Simulation summary

1. VW4Si3 (I4/mcm), (101) face, thickness t = 6.4 Å: GGA-PBEsol density of states within about 0.2 eV of the Fermi energy 0.779 states/eV per atom